sphalerite SeZn by r2SCAN => unit cell volume (8 atoms) 181.8 Å³
La$_{2}$NbO$_{4}$ in Ama2 by r2SCAN+rVV10 => volume of the conventional unit cell 870.2 Å³, number of atoms in the cell 56
SrMg3 in P63/mmc by PBE => cell volume (Z = 2) 240.4 Å³, volume per atom 30.05 Å³
TiZnZr$_{4}$ in P4/mmm by PBEsol => unit cell volume 119.4 Å³, number of atoms in the cell 6
Sc$_{4}$Y in I4/m by r2SCAN => conventional cell volume 265.7 Å³, number of atoms in the cell 10, volume per atom 26.57 Å³
Co$_{4}$InMn$_{2}$Zn in P4/mmm by r2SCAN (remark: doubtful) => unit cell volume 100.9 Å³, number of formula units Z 1
Cu$_{3}$Ni$_{3}$Sn$_{2}$ in Pm by PET-OMat-S (machine-learned potential) => unit-cell volume 108.5 Å³, number of formula units Z 1
AsB$_{2}$N in Cm by MACE-MPA-0 (machine-learned potential) (remark: doubtful: it relaxed to a cell whose proportions differ from the given one's by over 8%) => unit cell volume (8 atoms) 88.35 Å³
AlB$_{2}$GaP$_{4}$ in Cm by r2SCAN+D3(BJ)-ATM => unit cell volume 248.2 Å³, number of atoms in the cell 16, volume per atom 15.51 Å³
Cu2CaSnSe4 in I-42m by MACE-MPA-0 (machine-learned potential) => cell volume 423.0 Å³, number of atoms in the cell 16, volume per atom 26.44 Å³
BeSiN2 in P3m1 by PBEsol => volume of the unit cell (4 atoms) 33.97 Å³
Mn$_{2}$NiSe$_{4}$ in C2/m by r2SCAN+rVV10 => unit cell volume 269.4 Å³, number of atoms in the cell 14
CdO$_{3}$Rb$_{4}$ in C2/m by r2SCAN => unit cell volume 777.3 Å³, number of atoms in the cell 32
CuIrS$_{3}$ in Pmma by r2SCAN => conventional cell volume (Z = 2) 169.5 Å³
Li$_{2}$N$_{2}$Sn in P$\bar{3}$m1 by PBEsol => cell volume V (Z = 1) 49.99 Å³
Hg$_{4}$SSe$_{7}$Zn$_{4}$ in P1 by r2SCAN => unit-cell volume (16 atoms) 407.0 Å³